First-principles data

(100)-oriented cubic Bi12NiO20 surface (space group I23, cubic), outermost layer 2 O, subsurface Bi2O2; DFT (r2SCAN); workfunction: 5.36 eV
(001)-oriented tetragonal Pt8In2As surface (space group P4/mmm, tetragonal), outermost layer half a plane of As, subsurface 2 Pt; DFT (r2SCAN); workfunction: 5.30 eV
(001)-oriented orthorhombic Zr2BN surface (space group Cmcm, orthorhombic), 4.8 Å film; hybrid DFT (HSE06); workfunction: 3.29 eV
Tc2P3, (100) thin film, about 10 Å thick, with Sb for the outermost P; DFT-LDA; workfunction: 4.67 eV
(001)-oriented monoclinic Cu2InSeS2 surface (space group Cc, monoclinic), outermost layer 2 S, subsurface Se; DFT (r2SCAN); workfunction: 6.22 eV
Y4Ge3 (space group I-43d), (100) surface, ending in Ge over 2 Y; DFT (r2SCAN); workfunction: 4.16 eV
(110)-oriented tetragonal FePdAl2 surface (space group P4/mmm, tetragonal), 4.1 Å film; BEEF-vdW; workfunction: 4.61 eV
(20-1)-oriented monoclinic Ni3Rh8 surface (space group C2/m, monoclinic); DFT (r2SCAN); workfunction: 4.47 eV